Q: What does r2SCAN+rVV10 give for Tl2SeCl6 (Fm-3m)?
A: The formation energy is -0.9 eV per atom.